With DFT-HSE06, we obtain for In2PdZr (P4/mmm) a calculated band gap of 0.00 eV.

Calculations on RhNi3LiCs2Te6 (R-3m) with r2SCAN+rVV10 yield a calculated band gap of 0.62 eV.

With DFT-PBEsol, we obtain for a (001) slab of GaRu2V2 (Cmcm) (8.3 Å slab) a calculated band gap of 0.00 eV.

Calculations on VRhNiS4 (Imma) with DFT-r2SCAN yield a calculated band gap of 0.00 eV.

Calculations on ScAgHfSe4 (Imma) with mTASK yield a calculated band gap of 1.19 eV.

With WC, we obtain for ZnSr2S2F2 (P-4m2) a calculated band gap of 2.45 eV.

Calculations on Zr2Hf (P6/mmm) (-0.5% (0001) biaxial strain) with DFT-HSE06 yield a calculated band gap of 0.00 eV. In the lab, unstrained Zr2Hf (phase not stated) shows a band gap of 0 eV (a metal, no gap).

With DFT-HSE06, we obtain for CrFrN2 (Fd-3m) a calculated band gap of 0.00 eV.